Simulation summary

Within r2SCAN, Zr3S [Cmcm, #63] is found to have a superconducting gap parameter Δ of 0.057 meV, a superconducting London penetration depth of 90 nm, a superconducting coherence length of 830 nm, an electronic specific heat coefficient γ including electron-phonon enhancement of 6.6 mJ/(K² mol of formula units), a N_↑(EF) + N_↓(EF) of 0.49 per eV per atom and an intraband plasma frequency Ωp of 2.6 eV.